formula & space group & system & theory & remark & result \\
\hline
β-B$_2$O$_3$ & Cmc2$_1$ & Be substituting for B (BeB) & r2SCAN with HSE06 band edges & - & emission width at 300 K (electron capture at charge 0) 0.95 eV \\
CsHS2O7 & P-1 & - & diffusion Monte Carlo on cohesion (with LDA's fixed nodes) & - & cohesive energy by diffusion Monte Carlo 4.04 eV per atom \\
NASICON-type RbSn$_2$P$_3$O$_{12}$ & - & - & r2SCAN shifted to the HSE06 gap & - & refractive index at long wavelengths 1.64; electronic permittivity 2.68; refractive index at 589 nm 1.65; birefringence at long wavelengths 0.017; birefringence at 589 nm 0.017; Abbe number 67 \\
SnHg$_2$SiP$_4$ & I-4 & - & DFT (r2SCAN) & - & electron mass (in the ab plane) 0.080 m_e; electron mass (along c) 0.083 m_e \\
Ir5Al6 & Immm & - & DFT (r2SCAN) & - & unscreened plasma energy of free electrons 4.41 eV; least unscreened plasma energy over polarisations 3.13 eV; sunlight absorbed by an opaque piece 46 %; daylight through a 10 nm film 23 %; mean interband ε2 from 800 to 2500 nm 27 \\
Ga$_3$InP$_2$As$_2$ & R3m & - & hybrid DFT (HSE06) & - & theoretical smallest direct gap 1.003 eV \\
NaSO$_4$(0 0 1) & P-1 & thickness t = 17.3 Å & hybrid DFT (HSE06) & - & theoretical band gap 6.74 eV \\
Ca4P6O19 & P-1 & Ca vacancy, site 2i at 0.19 0.01 0.63 & hybrid DFT (HSE06) & further charges may be stable & transition level above valence band (0/-1) 1.50 eV; transition level below conduction band (0/-1) 5.93 eV; transition level above valence band (-1/-2) 1.61 eV; transition level below conduction band (-1/-2) 5.82 eV \\
SnH$_5$C$_2$PO$_3$ & Cc & - & r2SCAN+rVV10 & - & electron mass (at 22° from [10−1]) 0.83 m_e; electron mass (at 3° from [101]) 1.0 m_e; electron mass (along b) 45 m_e \\
2H-MoS$_2$ & - & N substituting for S (NS), at the defect's most favorable μ limit & r2SCAN+rVV10 with HSE06 band edges & The perfect crystal gains by a distortion that a defect or a carrier set off in another calculation, so it is probably unstable at 0 K, and these numbers are for the undistorted form & formation energy with Fermi level at valence band top (charge 0) 1.65 eV; formation energy with Fermi level at valence band top (charge -1) 1.80 eV \\
La$_8$Ge$_3$Sb$_3$ & C2 & - & r2SCAN+rVV10 & - & magnetisation 0.051 T; spin polarisation at Fermi level 12 % \\
La2CP & P1 & (001) surface, ending in half a plane of La over C and, on the other side, ending in half a plane of La over P & DFT (r2SCAN) & - & mean surface energy 1.00 J/m²; mean tensile surface stress averaged over directions 0.9 N/m \\